First-principles data

amorphous (SiO2)0.667(K2O)0.2(B2O3)0.08(P2O5)0.053
functional: r2SCAN with HSE06's shift
remark: a learned potential made the glass
computed E_g (Tauc): 6.55 eV
n at 633 nm: 1.469